Calculations on Nb on Ti's site in La2MgTiO6 (P21/c) with r²SCAN with HSE06 band edges (remark: further charges may be stable) yield a zero-phonon line for hole capture in charge state 0 of 4.16 eV, a ⟨ħω⟩ (h⁺ capture, initial q = 0) of 73 meV and a photoluminescence peak energy for radiative recombination of a valence-band hole with the defect in charge state 0 of 3.26 eV.
Calculations on antisite antimony on the sodium sublattice (Sb_Na) in cubic Na3SbO3 (I-43m) with r²SCAN with HSE06 band edges yield a zero-phonon line for hole capture in charge state 0 of 2.05 eV, a d_FC (hole capture, initial charge state 0) of 1.02 eV, a ⟨ħω⟩ (h⁺ capture, initial q = 0) of 34 meV, a lower bound to the Huang-Rhys S factor for hole capture at a centre in charge state 0 of 30.4, a classical NMP hole-capture barrier (initial charge state 0) of 0.26 eV and a photoluminescence peak energy for radiative recombination of a valence-band hole with the defect in charge state 0 of 1.03 eV.
With r²SCAN with HSE06 band edges, we obtain for chromium substituting for yttrium (Cr_Y) in tetragonal yttrium thiophosphate (I41/acd) (site 8a: 0 0.25 0.38) (remark: further charges may be stable) a zero-phonon line for hole capture in charge state -1 of 1.72 eV, a d_FC (hole capture, initial charge state -1) of 0.59 eV, a ⟨ħω⟩ (h⁺ capture, initial q = -1) of 28 meV, a lower bound to the Huang-Rhys S factor for hole capture at a centre in charge state -1 of 21.4, a classical NMP hole-capture barrier (initial charge state -1) of 0.54 eV and a photoluminescence peak energy for radiative recombination of a valence-band hole with the defect in charge state -1 of 1.13 eV.
With r²SCAN with HSE06 band edges, we obtain for nitrogen substituting for oxygen (N_O) in orthorhombic Zn2MgO3 (Imm2) (4d site at (0, 0.17, 0.75)) a zero-phonon line for hole capture in charge state -1 of 2.14 eV, a d_FC (hole capture, initial charge state -1) of 0.60 eV, a ⟨ħω⟩ (h⁺ capture, initial q = -1) of 53 meV, a lower bound to the Huang-Rhys S factor for hole capture at a centre in charge state -1 of 11.4, a classical NMP hole-capture barrier (initial charge state -1) of 0.97 eV and a photoluminescence peak energy for radiative recombination of a valence-band hole with the defect in charge state -1 of 1.53 eV.
Calculations on Sb on Sn's site in BeZnSn2As4 (I-4) (site 2d at 0 0.5 0.75) with r²SCAN with HSE06 band edges yield a zero-phonon line for hole capture in charge state 0 of 0.89 eV, a d_FC (hole capture, initial charge state 0) of 0.15 eV, a ⟨ħω⟩ (h⁺ capture, initial q = 0) of 25 meV, a lower bound to the Huang-Rhys S factor for hole capture at a centre in charge state 0 of 5.9, a classical NMP hole-capture barrier (initial charge state 0) of 0.93 eV and a photoluminescence peak energy for radiative recombination of a valence-band hole with the defect in charge state 0 of 0.74 eV.
With r²SCAN with HSE06 band edges, we obtain for F on O's site in fergusonite LuNbO4 (C2/c) (site 8f at 0.17 0.29 0.66) (remark: further charges may be stable) a zero-phonon line for hole capture in charge state 0 of 4.03 eV, a d_FC (hole capture, initial charge state 0) of 0.86 eV, a ⟨ħω⟩ (h⁺ capture, initial q = 0) of 77 meV, a lower bound to the Huang-Rhys S factor for hole capture at a centre in charge state 0 of 11.1, a classical NMP hole-capture barrier (initial charge state 0) of 2.94 eV and a photoluminescence peak energy for radiative recombination of a valence-band hole with the defect in charge state 0 of 3.17 eV.
Calculations on Si on P's site in YP5 (P21/m) (site 4f at 0.38 0.59 0.05) with r²SCAN with HSE06 band edges yield a ZPL position for electron capture by a center of charge 0 of 0.42 eV, a lattice relaxation energy for electron capture by the 0 charge state of 0.18 eV, a mean phonon energy ħω for electron capture at q = 0 of 35 meV, a Huang–Rhys factor (lower bound) for electron capture in the 0 charge state of 5.2 and a classical barrier for nonradiative electron capture in the 0 charge state of 0.08 eV.
Calculations on a native zirconium interstitial (Zr_i) in tetragonal zirconium dioxide (P42/nmc) with HSE (remark: further charges may be stable) yield a zero-phonon line for hole capture in charge state +3 of 3.71 eV and a ⟨ħω⟩ (h⁺ capture, initial q = +3) of 62 meV.
Calculations on magnesium substituting for yttrium (Mg_Y) in YAG (YAG) with HSE yield a ZPL position for electron capture by a center of charge 0 of 5.32 eV, a lattice relaxation energy for electron capture by the 0 charge state of 1.39 eV, a mean phonon energy ħω for electron capture at q = 0 of 66 meV, a Huang–Rhys factor (lower bound) for electron capture in the 0 charge state of 21.2, a classical barrier for nonradiative electron capture in the 0 charge state of 2.78 eV and an emission peak energy for radiative electron capture in charge state 0 of 3.93 eV.
Calculations on antisite bismuth on the magnesium sublattice (Bi_Mg) in trigonal Mg4Bi2O9 (P-3c1) (4d (1/3, 2/3, z) with z = 0.02) with r²SCAN with HSE06 band edges (remark: further charges may be stable) yield a zero-phonon line for hole capture in charge state +2 of 1.60 eV, a d_FC (hole capture, initial charge state +2) of 0.68 eV, a ⟨ħω⟩ (h⁺ capture, initial q = +2) of 62 meV and a lower bound to the Huang-Rhys S factor for hole capture at a centre in charge state +2 of 11.0.
Calculations on a missing oxygen atom (v_O) in triclinic Zr3Lu4O12 (P1) (site 1a: 0.57 0.12 0.46) with r²SCAN with HSE06 band edges (remark: further charges may be stable) yield a zero-phonon line for hole capture in charge state +1 of 3.77 eV, a ⟨ħω⟩ (h⁺ capture, initial q = +1) of 49 meV and a photoluminescence peak energy for radiative recombination of a valence-band hole with the defect in charge state +1 of 2.49 eV.
Calculations on copper in an interstitial position (Cu_i) in orthorhombic Nb2O14S3 (Pna21) with r²SCAN with HSE06 band edges (remark: further charges may be stable) yield a ZPL position for electron capture by a center of charge +2 of 2.39 eV, a lattice relaxation energy for electron capture by the +2 charge state of 0.97 eV, a mean phonon energy ħω for electron capture at q = +2 of 62 meV, a classical barrier for nonradiative electron capture in the +2 charge state of 0.51 eV, an emission peak energy for radiative electron capture in charge state +2 of 1.41 eV and a FWHM at 300 K of the luminescence from electron capture by a centre of charge +2 of 0.63 eV.
With r²SCAN+rVV10 with HSE06 band edges, we obtain for O on Br's site in Mg2BrCl3 (R-3m) a ZPL position for electron capture by a center of charge 0 of 4.55 eV, a lattice relaxation energy for electron capture by the 0 charge state of 1.16 eV, a mean phonon energy ħω for electron capture at q = 0 of 41 meV, a Huang–Rhys factor (lower bound) for electron capture in the 0 charge state of 28.1, a classical barrier for nonradiative electron capture in the 0 charge state of 2.49 eV and an emission peak energy for radiative electron capture in charge state 0 of 3.40 eV.
With r²SCAN with HSE06 band edges, we obtain for a native francium interstitial (Fr_i) in trigonal FrScSe2O8 (P-3) a zero-phonon line for hole capture in charge state -1 of 4.07 eV, a d_FC (hole capture, initial charge state -1) of 1.34 eV, a ⟨ħω⟩ (h⁺ capture, initial q = -1) of 59 meV, a classical NMP hole-capture barrier (initial charge state -1) of 1.40 eV, a photoluminescence peak energy for radiative recombination of a valence-band hole with the defect in charge state -1 of 2.74 eV and a spectral width of the emission at T = 300 K (h⁺ capture, initial q = -1) of 0.73 eV.
With r²SCAN with HSE06 band edges, we obtain for Ba vacancy in Ba4La3F17 (P1) (site 1a at 0.04 0.63 0.79) (remark: further charges may be stable) a ZPL position for electron capture by a center of charge -1 of 5.66 eV, a lattice relaxation energy for electron capture by the -1 charge state of 2.83 eV, a mean phonon energy ħω for electron capture at q = -1 of 41 meV, a Huang–Rhys factor (lower bound) for electron capture in the -1 charge state of 69.1, a classical barrier for nonradiative electron capture in the -1 charge state of 0.71 eV and an emission peak energy for radiative electron capture in charge state -1 of 2.84 eV.
Calculations on chromium substituting for aluminum (Cr_Al) in tetragonal AlCd2AgTe4 (I-42m) with r²SCAN+rVV10 with HSE06 band edges yield a zero-phonon line for hole capture in charge state -1 of 1.05 eV, a d_FC (hole capture, initial charge state -1) of 0.17 eV, a ⟨ħω⟩ (h⁺ capture, initial q = -1) of 14 meV, a lower bound to the Huang-Rhys S factor for hole capture at a centre in charge state -1 of 12.0, a classical NMP hole-capture barrier (initial charge state -1) of 1.15 eV and a photoluminescence peak energy for radiative recombination of a valence-band hole with the defect in charge state -1 of 0.88 eV.
Calculations on Ni on W's site in WMoSe4 (P-6m2) with r²SCAN+rVV10 with HSE06 band edges (remark: further charges may be stable) yield a zero-phonon line for hole capture in charge state -1 of 0.73 eV, a d_FC (hole capture, initial charge state -1) of 0.05 eV, a photoluminescence peak energy for radiative recombination of a valence-band hole with the defect in charge state -1 of 0.68 eV and a spectral width of the emission at T = 300 K (h⁺ capture, initial q = -1) of 0.12 eV.
Calculations on interstitial H in BaAgScS3 (Pnma) with r²SCAN with HSE06 band edges yield a zero-phonon line for hole capture in charge state -1 of 1.04 eV and a classical NMP hole-capture barrier (initial charge state -1) of 0.03 eV.
With r²SCAN with HSE06 band edges, we obtain for Bi on Tb's site in TbBi2O4Br (P4/mmm) (remark: further charges may be stable) a ZPL position for electron capture by a center of charge +1 of 1.67 eV, a lattice relaxation energy for electron capture by the +1 charge state of 0.64 eV, a mean phonon energy ħω for electron capture at q = +1 of 64 meV, a Huang–Rhys factor (lower bound) for electron capture in the +1 charge state of 10.0, a classical barrier for nonradiative electron capture in the +1 charge state of 0.42 eV and an emission peak energy for radiative electron capture in charge state +1 of 1.04 eV.
Calculations on a native aluminum interstitial (Al_i) in monoclinic Al2InSb3 (Cc) with r²SCAN+rVV10 with HSE06 band edges (remark: further charges may be stable) yield a ZPL position for electron capture by a center of charge +2 of 1.19 eV, a lattice relaxation energy for electron capture by the +2 charge state of 0.07 eV, an emission peak energy for radiative electron capture in charge state +2 of 1.12 eV and a FWHM at 300 K of the luminescence from electron capture by a centre of charge +2 of 0.14 eV.
Calculations on a native zinc interstitial (Zn_i) in sanmartinite (zinc tungstate) with r²SCAN with HSE06 band edges (remark: further charges may be stable) yield a zero-phonon line for hole capture in charge state +1 of 3.57 eV, a d_FC (hole capture, initial charge state +1) of 0.41 eV, a ⟨ħω⟩ (h⁺ capture, initial q = +1) of 76 meV, a lower bound to the Huang-Rhys S factor for hole capture at a centre in charge state +1 of 5.4, a classical NMP hole-capture barrier (initial charge state +1) of 6.12 eV and a photoluminescence peak energy for radiative recombination of a valence-band hole with the defect in charge state +1 of 3.16 eV.
Calculations on hydrogen in an interstitial position (H_i) in rhombohedral tricalcium tungstate (R-3) with r²SCAN with HSE06 band edges yield a zero-phonon line for hole capture in charge state 0 of 3.64 eV, a d_FC (hole capture, initial charge state 0) of 1.05 eV, a ⟨ħω⟩ (h⁺ capture, initial q = 0) of 78 meV, a lower bound to the Huang-Rhys S factor for hole capture at a centre in charge state 0 of 13.5, a classical NMP hole-capture barrier (initial charge state 0) of 1.59 eV and a photoluminescence peak energy for radiative recombination of a valence-band hole with the defect in charge state 0 of 2.59 eV.
With r²SCAN+rVV10 with HSE06 band edges, we obtain for a missing magnesium atom (v_Mg) in cubic ordered Mg0.25Hg0.75S (P-43m) a zero-phonon line for hole capture in charge state +3 of 0.70 eV and a d_FC (hole capture, initial charge state +3) of 1.11 eV.
Calculations on nickel substituting for zinc (Ni_Zn) in hexagonal GaZnLa3Se7 (P63) with r²SCAN+rVV10 with HSE06 band edges yield a zero-phonon line for hole capture in charge state -2 of 1.48 eV, a d_FC (hole capture, initial charge state -2) of 0.32 eV, a ⟨ħω⟩ (h⁺ capture, initial q = -2) of 19 meV, a lower bound to the Huang-Rhys S factor for hole capture at a centre in charge state -2 of 16.6, a classical NMP hole-capture barrier (initial charge state -2) of 1.07 eV and a photoluminescence peak energy for radiative recombination of a valence-band hole with the defect in charge state -2 of 1.16 eV.
Calculations on fluorine substituting for oxygen (F_O) in orthorhombic W2O11P2 (Pnma) (4c lattice site at (0.49, 0.25, 0.11) in reduced coordinates) with r²SCAN with HSE06 band edges (remark: further charges may be stable) yield a zero-phonon line for hole capture in charge state 0 of 3.06 eV, a d_FC (hole capture, initial charge state 0) of 0.72 eV, a ⟨ħω⟩ (h⁺ capture, initial q = 0) of 106 meV, a lower bound to the Huang-Rhys S factor for hole capture at a centre in charge state 0 of 6.8, a classical NMP hole-capture barrier (initial charge state 0) of 1.90 eV and a photoluminescence peak energy for radiative recombination of a valence-band hole with the defect in charge state 0 of 2.34 eV.
With r²SCAN+rVV10 with HSE06 band edges, we obtain for O on Cl's site in Cs2LiScCl6 (R-3m) (site 18h at 0.16 0.84 0.04) a ZPL position for electron capture by a center of charge 0 of 3.83 eV, a lattice relaxation energy for electron capture by the 0 charge state of 1.44 eV, a mean phonon energy ħω for electron capture at q = 0 of 44 meV, a Huang–Rhys factor (lower bound) for electron capture in the 0 charge state of 32.5, a classical barrier for nonradiative electron capture in the 0 charge state of 0.99 eV and an emission peak energy for radiative electron capture in charge state 0 of 2.39 eV.
With r²SCAN with HSE06 band edges, we obtain for lithium substituting for beryllium (Li_Be) in monoclinic Be2MgS3 (Cc) (site 4a: 0.5 0.24 0.99) (remark: further charges may be stable) a ZPL position for electron capture by a center of charge 0 of 3.19 eV, a lattice relaxation energy for electron capture by the 0 charge state of 0.56 eV, a mean phonon energy ħω for electron capture at q = 0 of 48 meV, a Huang–Rhys factor (lower bound) for electron capture in the 0 charge state of 11.5, a classical barrier for nonradiative electron capture in the 0 charge state of 3.13 eV and an emission peak energy for radiative electron capture in charge state 0 of 2.63 eV.
With r²SCAN+rVV10 with HSE06 band edges, we obtain for a native germanium interstitial (Ge_i) in orthorhombic germanium monoxide (Pca21) a zero-phonon line for hole capture in charge state -1 of 1.79 eV, a d_FC (hole capture, initial charge state -1) of 0.65 eV, a photoluminescence peak energy for radiative recombination of a valence-band hole with the defect in charge state -1 of 1.14 eV and a spectral width of the emission at T = 300 K (h⁺ capture, initial q = -1) of 0.46 eV.
With r²SCAN with HSE06 band edges, we obtain for hydrogen in an interstitial position (H_i) in monoclinic Al2Ag2TeS3 (C2) a ZPL position for electron capture by a center of charge 0 of 1.42 eV, a lattice relaxation energy for electron capture by the 0 charge state of 0.44 eV, a mean phonon energy ħω for electron capture at q = 0 of 93 meV, a classical barrier for nonradiative electron capture in the 0 charge state of 0.54 eV, an emission peak energy for radiative electron capture in charge state 0 of 0.97 eV and a FWHM at 300 K of the luminescence from electron capture by a centre of charge 0 of 0.49 eV.
With r²SCAN with HSE06 band edges, we obtain for C on O's site in AgIr(SO4)2 (C2/m) (site 8j at 0.02 0.26 0.29) a zero-phonon line for hole capture in charge state -1 of 2.26 eV, a d_FC (hole capture, initial charge state -1) of 0.66 eV, a ⟨ħω⟩ (h⁺ capture, initial q = -1) of 84 meV, a classical NMP hole-capture barrier (initial charge state -1) of 0.97 eV, a photoluminescence peak energy for radiative recombination of a valence-band hole with the defect in charge state -1 of 1.60 eV and a spectral width of the emission at T = 300 K (h⁺ capture, initial q = -1) of 0.58 eV.
Calculations on fluorine substituting for oxygen (F_O) in tetragonal Ge3O4 (P42/mbc) (Wyckoff position 8g (0.33, 0.83, 0.25)) with r²SCAN with HSE06 band edges yield a zero-phonon line for hole capture in charge state -1 of 1.68 eV and a classical NMP hole-capture barrier (initial charge state -1) of 0.05 eV.
With r²SCAN+rVV10 with HSE06 band edges, we obtain for fluorine substituting for sulfur (F_S) in 2H-molybdenum sulfide selenide (P63mc) a ZPL position for electron capture by a center of charge +1 of 0.71 eV, a lattice relaxation energy for electron capture by the +1 charge state of 0.25 eV, a mean phonon energy ħω for electron capture at q = +1 of 21 meV, a Huang–Rhys factor (lower bound) for electron capture in the +1 charge state of 11.9, a classical barrier for nonradiative electron capture in the +1 charge state of 0.22 eV and an emission peak energy for radiative electron capture in charge state +1 of 0.46 eV.